orthorhombic SnAu5Sc6 (space group Immm); DFT (r2SCAN); Sc 3d orbital occupancy per atom: 1.9; normalized first moment of the occupied Sc 3d projected density of states about EF: -2.42 eV; Au 5d orbital occupancy per atom: 9.6; normalized first moment of the occupied Au 5d projected density of states about EF: -5.22 eV; Sn 5s orbital occupancy per atom: 1.5; normalized first moment of the occupied Sn 5s projected density of states about EF: -8.03 eV
tetragonal Rh2LaAs2 (space group P4/nmm); DFT (r2SCAN); La 5d orbital occupancy per atom: 2.2; normalized first moment of the occupied La 5d projected density of states about EF: -2.77 eV; La 4f orbital occupancy per atom: 0.2; normalized first moment of the occupied La 4f projected density of states about EF: -1.99 eV; Rh 4d orbital occupancy per atom: 8.3; normalized first moment of the occupied Rh 4d projected density of states about EF: -2.90 eV
monoclinic Ga2Pd6Mn (space group C2/m); DFT (r2SCAN); Ga 4p orbital occupancy per atom: 2.2; normalized first moment of the occupied Ga 4p projected density of states about EF: -3.80 eV
orthorhombic GaZnIr2Sr2 (space group Ibam); DFT (r2SCAN); Ir 5d orbital occupancy per atom: 8.6; normalized first moment of the occupied Ir 5d projected density of states about EF: -1.84 eV; Zn 3d orbital occupancy per atom: 10; normalized first moment of the occupied Zn 3d projected density of states about EF: -6.98 eV; Ga 4s orbital occupancy per atom: 1.3; normalized first moment of the occupied Ga 4s projected density of states about EF: -6.57 eV
LaPd6Pt6 (space group Immm); DFT (r2SCAN); Pt 5d orbital occupancy per atom: 8.9; normalized first moment of the occupied Pt 5d projected density of states about EF: -3.32 eV
FeCuZn4 (space group Cmmm); DFT (r2SCAN); Fe 3d orbital occupancy per atom: 7.0; normalized first moment of the occupied Fe 3d projected density of states about EF: -2.47 eV; Cu 3d orbital occupancy per atom: 9.8; normalized first moment of the occupied Cu 3d projected density of states about EF: -3.36 eV; Zn 3d orbital occupancy per atom: 10; normalized first moment of the occupied Zn 3d projected density of states about EF: -7.78 eV
Rb2CaPaS4 (space group P2/m); r2SCAN+rVV10; Rb 4p orbital occupancy per atom: 6.0; DOS-weighted average of E − E_VBM over occupied Rb 4p states: -12.05 eV; Pa 6d orbital occupancy per atom: 2.4; Pa 5f orbital occupancy per atom: 1.8; DOS-weighted average of E − E_VBM over occupied Pa 5f states: -1.21 eV; S 3p orbital occupancy per atom: 4.9
orthorhombic PdY6Te2 (space group Pnma); r2SCAN+rVV10; Y 4d orbital occupancy per atom: 2.1; normalized first moment of the occupied Y 4d projected density of states about EF: -1.67 eV; Pd 4d orbital occupancy per atom: 9.2; normalized first moment of the occupied Pd 4d projected density of states about EF: -3.51 eV; Te 5s orbital occupancy per atom: 1.6; normalized first moment of the occupied Te 5s projected density of states about EF: -12.49 eV
Li2NbO2N (space group C2/c); DFT (r2SCAN); Nb 4d orbital occupancy per atom: 2.7; DOS-weighted average of E − E_VBM over occupied Nb 4d states: -3.87 eV; O 2p orbital occupancy per atom: 5.1; DOS-weighted average of E − E_VBM over occupied O 2p states: -2.99 eV; N 2p orbital occupancy per atom: 4.2; DOS-weighted average of E − E_VBM over occupied N 2p states: -2.11 eV
orthorhombic ordered Cu3Sn0.5Ge0.5 (space group Pmm2); DFT (r2SCAN); Cu 3d orbital occupancy per atom: 9.8; normalized first moment of the occupied Cu 3d projected density of states about EF: -3.38 eV; Sn 5s orbital occupancy per atom: 1.5; normalized first moment of the occupied Sn 5s projected density of states about EF: -8.28 eV; Sn 5p orbital occupancy per atom: 3.4; normalized first moment of the occupied Sn 5p projected density of states about EF: -4.14 eV
triclinic C24H26N4O14Zn (space group P-1); r2SCAN+rVV10; C 2p orbital occupancy per atom: 2.7; DOS-weighted average of E − E_VBM over occupied C 2p states: -4.90 eV; O 2p orbital occupancy per atom: 4.7; DOS-weighted average of E − E_VBM over occupied O 2p states: -3.43 eV
orthorhombic BiSnLa4N (space group Cmcm); r2SCAN+rVV10; N 2p orbital occupancy per atom: 3.8; normalized first moment of the occupied N 2p projected density of states about EF: -3.31 eV
Gd3Ag3Ge2Si (space group P-62m); DFT (r2SCAN); Gd 5d orbital occupancy per atom: 2.2; normalized first moment of the occupied Gd 5d projected density of states about EF: -2.53 eV; Gd 4f orbital occupancy per atom: 7.0; normalized first moment of the occupied Gd 4f projected density of states about EF: -5.43 eV; Ag 4d orbital occupancy per atom: 9.7; normalized first moment of the occupied Ag 4d projected density of states about EF: -5.16 eV
monoclinic Co4GeAs3 (space group Pm); DFT (r2SCAN); As 4s orbital occupancy per atom: 1.6; normalized first moment of the occupied As 4s projected density of states about EF: -12.17 eV; As 4p orbital occupancy per atom: 3.5; normalized first moment of the occupied As 4p projected density of states about EF: -4.81 eV
hexagonal Hg3Ho (space group P6_3/mmc); DFT (r2SCAN); Ho 5d orbital occupancy per atom: 2.8; normalized first moment of the occupied Ho 5d projected density of states about EF: -2.51 eV; Hg 5d orbital occupancy per atom: 9.9; normalized first moment of the occupied Hg 5d projected density of states about EF: -7.76 eV
monoclinic Ga2Ni4Sc3 (space group C2/m); DFT (r2SCAN); Sc 3d orbital occupancy per atom: 1.8; normalized first moment of the occupied Sc 3d projected density of states about EF: -2.17 eV; Ni 3d orbital occupancy per atom: 8.9; normalized first moment of the occupied Ni 3d projected density of states about EF: -2.12 eV; Ga 4s orbital occupancy per atom: 1.3; normalized first moment of the occupied Ga 4s projected density of states about EF: -7.26 eV
monoclinic ULaBa2S6 (space group P2_1/c); r2SCAN+rVV10; Ba 5p orbital occupancy per atom: 6.0; DOS-weighted average of E − E_VBM over occupied Ba 5p states: -12.26 eV; La 5d orbital occupancy per atom: 1.8; La 4f orbital occupancy per atom: 0.2; DOS-weighted average of E − E_VBM over occupied La 4f states: -1.40 eV; U 6d orbital occupancy per atom: 2.7
monoclinic K3VO8C (space group Cm); DFT (r2SCAN); O 2p orbital occupancy per atom: 4.6; DOS-weighted average of E − E_VBM over occupied O 2p states: -3.48 eV
triclinic C10H7ClN4 (space group P-1); r2SCAN+rVV10; C 2p orbital occupancy per atom: 2.7; DOS-weighted average of E − E_VBM over occupied C 2p states: -4.84 eV; H 1s orbital occupancy per atom: 0.7; DOS-weighted average of E − E_VBM over occupied H 1s states: -5.52 eV; N 2p orbital occupancy per atom: 3.3; DOS-weighted average of E − E_VBM over occupied N 2p states: -4.18 eV
orthorhombic Zn5La6Si (space group Cmmm); DFT (r2SCAN); Si 3p orbital occupancy per atom: 2.9; normalized first moment of the occupied Si 3p projected density of states about EF: -1.78 eV
hexagonal K3Li2Ba3Al4O20B6F (space group P-62c); DFT (r2SCAN); K 3p orbital occupancy per atom: 6.0; DOS-weighted average of E − E_VBM over occupied K 3p states: -11.88 eV; Ba 5p orbital occupancy per atom: 5.9; DOS-weighted average of E − E_VBM over occupied Ba 5p states: -10.23 eV; Al 3p orbital occupancy per atom: 0.8; DOS-weighted average of E − E_VBM over occupied Al 3p states: -3.84 eV
Hf2NiRuSb2 (space group I-42d); DFT (r2SCAN); Hf 5d orbital occupancy per atom: 3.0; DOS-weighted average of E − E_VBM over occupied Hf 5d states: -2.42 eV; Ni 3d orbital occupancy per atom: 8.9; DOS-weighted average of E − E_VBM over occupied Ni 3d states: -2.43 eV; Ru 4d orbital occupancy per atom: 7.6; DOS-weighted average of E − E_VBM over occupied Ru 4d states: -2.20 eV
triclinic C4H14F2N2O10P2U2 (space group P-1); r2SCAN+rVV10; N 2p orbital occupancy per atom: 3.6; DOS-weighted average of E − E_VBM over occupied N 2p states: -6.86 eV; H 1s orbital occupancy per atom: 0.7; DOS-weighted average of E − E_VBM over occupied H 1s states: -5.03 eV; U 6d orbital occupancy per atom: 1.7; DOS-weighted average of E − E_VBM over occupied U 6d states: -3.30 eV
orthorhombic Ga2Cu2Ca3 (space group Pbcm); DFT (r2SCAN); Cu 3d orbital occupancy per atom: 9.8; normalized first moment of the occupied Cu 3d projected density of states about EF: -3.27 eV; Ga 4s orbital occupancy per atom: 1.6; normalized first moment of the occupied Ga 4s projected density of states about EF: -6.24 eV; Ga 4p orbital occupancy per atom: 3.3; normalized first moment of the occupied Ga 4p projected density of states about EF: -1.83 eV
monoclinic TaFeCa2O6 (space group P2_1/c); r2SCAN+U; Fe 3d orbital occupancy per atom: 5.6; DOS-weighted average of E − E_VBM over occupied Fe 3d states: -5.53 eV; Ta 5d orbital occupancy per atom: 2.4; DOS-weighted average of E − E_VBM over occupied Ta 5d states: -3.71 eV; O 2p orbital occupancy per atom: 5.1; DOS-weighted average of E − E_VBM over occupied O 2p states: -2.24 eV
GaSb2Te2Cl4 (space group P-1); r2SCAN+rVV10; Ga 4s orbital occupancy per atom: 0.9; DOS-weighted average of E − E_VBM over occupied Ga 4s states: -9.84 eV; Ga 4p orbital occupancy per atom: 1.5; Sb 5s orbital occupancy per atom: 1.9; DOS-weighted average of E − E_VBM over occupied Sb 5s states: -8.82 eV; Sb 5p orbital occupancy per atom: 2.7
tetragonal Sn3La6O2 (space group I4/mmm); DFT (r2SCAN); Sn 5p orbital occupancy per atom: 3.1; normalized first moment of the occupied Sn 5p projected density of states about EF: -1.53 eV; O 2p orbital occupancy per atom: 4.7; normalized first moment of the occupied O 2p projected density of states about EF: -5.14 eV
triclinic CdRaAs2O7 (space group P-1); DFT (r2SCAN); O 2p orbital occupancy per atom: 5.1; DOS-weighted average of E − E_VBM over occupied O 2p states: -2.11 eV
hexagonal Ga2WZr6 (space group P-62m); DFT (r2SCAN); Ga 4p orbital occupancy per atom: 2.5; normalized first moment of the occupied Ga 4p projected density of states about EF: -1.86 eV
Rh6Ga5Sn (space group Cmmm); DFT (r2SCAN); Sn 5s orbital occupancy per atom: 1.1; normalized first moment of the occupied Sn 5s projected density of states about EF: -9.18 eV; Sn 5p orbital occupancy per atom: 2.4; normalized first moment of the occupied Sn 5p projected density of states about EF: -4.98 eV
monoclinic Sc2Y4C3S3 (space group C2/c); DFT (r2SCAN); Y 4d orbital occupancy per atom: 1.9; Sc 3d orbital occupancy per atom: 1.6; DOS-weighted average of E − E_VBM over occupied Sc 3d states: -2.08 eV; C 2p orbital occupancy per atom: 3.5; DOS-weighted average of E − E_VBM over occupied C 2p states: -1.16 eV; S 3p orbital occupancy per atom: 4.8
hexagonal Sr3SbAs2 (space group P-62m); r2SCAN+rVV10; Sb 5s orbital occupancy per atom: 1.7; DOS-weighted average of E − E_VBM over occupied Sb 5s states: -8.72 eV; Sb 5p orbital occupancy per atom: 4.4; DOS-weighted average of E − E_VBM over occupied Sb 5p states: -1.78 eV; As 4s orbital occupancy per atom: 1.8; DOS-weighted average of E − E_VBM over occupied As 4s states: -10.12 eV